crystal & symmetry & theory & remark & result \\
\hline
ZnB₄Ge & No. 47 & SevenNet-0 (machine-learned potential) & doubtful: it relaxed to a cell whose proportions differ from the given one's by over 8% & volume of the conventional unit cell (6 atoms) 61.60 Å³ \\
TaW₂N₃ & No. 157 & vdW-DF2 & - & volume of the conventional unit cell (12 atoms) 157.5 Å³ \\
Ba₃Tl₂O₆ & No. 139 & SevenNet-0 (machine-learned potential) & - & volume of the conventional unit cell 425.6 Å³; number of formula units Z 2; volume per atom 19.35 Å³ \\
Ti3TaNb2W3Al3 & Imm2 & HSE & - & volume of the conventional unit cell 391.3 Å³; number of atoms in the cell 24; volume per atom 16.30 Å³ \\
CuPt-ordered GaAlAs₂ & - & GFN1-xTB (tight binding) & - & volume of the conventional unit cell (hexagonal axes) 273.8 Å³; number of formula units Z 3; volume per atom 22.82 Å³ \\
CuMnO3F & C2/m & r2SCAN+U+rVV10 & - & volume of the conventional unit cell 226.6 Å³; number of formula units Z 4 \\
C₄H₁₂F₄O₂Se₂Sn₂ & No. 2 & r2SCAN+D3(BJ) & - & volume of the conventional unit cell 306.0 Å³; number of atoms in the cell 26 \\
BaSrZrTiO6 & F-43m & PBE+U & - & volume of the conventional unit cell 553.0 Å³; number of atoms in the cell 40 \\
Na₃ScMoO₅ & No. 12 & r²SCAN & - & volume of the conventional unit cell 461.6 Å³; number of atoms in the cell 40 \\
Li₂CuSb & No. 63 & r²SCAN & - & volume of the conventional unit cell 277.0 Å³; number of formula units Z 4; volume per atom 17.31 Å³ \\
La₂Ni₃Th₂O₁₀ & No. 139 & r²SCAN & - & volume of the conventional unit cell (Z = 2) 409.0 Å³; volume per atom 12.03 Å³ \\
BaOCl & No. 12 & r2SCAN+D3(BJ) & - & volume of the conventional unit cell 284.7 Å³; number of atoms in the cell 12; volume per atom 23.73 Å³ \\
SiSe₂ & No. 20 & r2SCAN+D3(BJ) & - & volume of the conventional unit cell 667.7 Å³; number of formula units Z 8 \\
CuPd₆AuSn₄ & No. 164 & MACE-MPA-0 (machine-learned potential) & - & volume of the conventional unit cell (Z = 1) 208.1 Å³ \\
NaCl-type CsI & - & GGA-PBEsol & - & volume of the conventional unit cell 447.0 Å³; number of formula units Z 4 \\
Mg₃ZnO₄ & No. 166 & revPBE+U+D3(BJ)-ATM & - & volume of the conventional unit cell (hexagonal axes) 227.1 Å³; number of formula units Z 3 \\